r²SCAN run on Au₃Y₂Zn₉ in Cmcm finished: unit-cell volume = 946.4 Å³, number of formula units Z = 4
CHGNet 0.3.0 (machine-learned potential) run on rock-salt LaTe in Fm-3m finished: unit cell volume = 273.2 Å³, number of atoms in the cell = 8, volume per atom = 34.15 Å³
r²SCAN run on Pt₉Sc₁₀ in I4/m finished: conventional cell volume (Z = 2) = 698.1 Å³, volume per atom = 18.37 Å³
PET-OMat-S (machine-learned potential) run on ordered FeSi₀.₂₅Ge₀.₇₅ in Im3̄m finished: cell volume = 186.0 Å³, number of atoms in the cell = 16
r²SCAN run on CuGaZr₄ in I422 finished: cell volume (12 atoms) = 235.6 Å³
GGA-PBEsol run on BeSeTeZn in P3m1 finished: cell volume V = 88.90 Å³, number of formula units Z = 1
r²SCAN run on SrLaMo in I4/mmm finished: unit-cell volume (12 atoms) = 380.8 Å³, volume per atom = 31.73 Å³
r²SCAN run on Ca₅I₁₂Na₂ in C2/m finished: unit cell volume = 1570 Å³, number of atoms in the cell = 38, volume per atom = 41.32 Å³
PET-OMAD-S (machine-learned potential) run on hcp rhenium in P6₃/mmc finished: conventional cell volume (2 atoms) = 29.12 Å³
rigid-ion Morse (force field) run on titanium orthosilicate in R3̄m finished: unit cell volume (hexagonal axes, 36 atoms) = 719.9 Å³
GGA-PBEsol run on Ni₂Ru₂W in Fmm2 finished: unit cell volume (Z = 4) = 253.9 Å³
r²SCAN run on CdHP in Ama2 finished: unit-cell volume (Z = 4) = 221.6 Å³
GGA-PBE run on DyFeSb₃ in P6₃/mmc finished: unit cell volume = 252.1 Å³, number of formula units Z = 2
r²SCAN run on lanthanum orthotantalate in Cmmm finished: volume of the unit cell (Z = 2) = 177.5 Å³
GGA-PBE run on B₆Fe₂Pr in Pmma finished: cell volume V = 170.5 Å³, number of atoms in the cell = 18
LDA run on AsBGaSb in R3m finished: unit cell volume (hexagonal axes) = 237.5 Å³, number of atoms in the cell = 12
SevenNet-0 (machine-learned potential) run on Ni₈Te in I4/mmm finished: unit-cell volume (18 atoms) = 210.2 Å³
SevenNet-l3i5 (machine-learned potential) run on AgAu₂Pd₆ in C2/m finished: unit-cell volume = 292.8 Å³, number of formula units Z = 2, volume per atom = 16.26 Å³
GGA-PBEsol run on Au₂Hf in P6/mmm finished: unit cell volume = 53.99 Å³, number of formula units Z = 1, volume per atom = 18.00 Å³
SevenNet-l3i5 (machine-learned potential) run on CoGa₅LaNi in Imm2 finished: unit-cell volume = 273.7 Å³, number of atoms in the cell = 16
RPBE run on rock-salt yttrium monosulphide finished: unit cell volume = 173.3 Å³, number of formula units Z = 4
r2SCAN+D3(BJ) run on Pb₂S₈TiV in P3̄m1 finished: unit cell volume = 256.8 Å³, number of formula units Z = 1, volume per atom = 21.40 Å³
r²SCAN run on CsF₄La in P4/mmm finished: cell volume V (6 atoms) = 119.2 Å³
r2SCAN+U run on 3R-copper indium oxide finished: unit cell volume (hexagonal axes, 12 atoms) = 164.4 Å³, volume per atom = 13.70 Å³
r²SCAN run on AsGa₄In₂N₃Sb₂ in P1 finished: cell volume (12 atoms) = 233.2 Å³, volume per atom = 19.44 Å³
GGA-PBEsol run on AsHgNa in P4/nmm finished: conventional cell volume (6 atoms) = 141.1 Å³, volume per atom = 23.52 Å³
r²SCAN run on CsS₂Sb in P2₁/c finished: conventional cell volume = 539.7 Å³, number of formula units Z = 4, volume per atom = 33.73 Å³
SevenNet-0 (machine-learned potential) run on CsLaTi2O6 in P4/mmm finished: unit cell volume = 128.2 Å³, number of formula units Z = 1
PET-OMAD-S (machine-learned potential) run on MgLaAgIn in F-43m finished: volume of the conventional unit cell = 389.7 Å³, number of atoms in the cell = 16
r2SCAN+rVV10 run on thiogallate-type cadmium aluminum selenide finished: unit cell volume = 357.4 Å³, number of formula units Z = 2, volume per atom = 25.53 Å³
PET-MAD-S 1.6 (machine-learned potential) run on Bi₂Ca in Cmcm finished: unit cell volume (12 atoms) = 375.9 Å³
r²SCAN run on Cu₂HgS₃SeSn in Cm finished: volume of the conventional unit cell = 353.9 Å³, number of formula units Z = 2, volume per atom = 22.12 Å³